[r2SCAN] Cs4Zn3F10 in Cmce, orthorhombic: static relative permittivity = 8
[r2SCAN] Sc6ZnAs2 in P-62m, hexagonal: Im ε_inter at ħω = 3 eV = 9.3, Im ε_inter at ħω = 5 eV = 8.1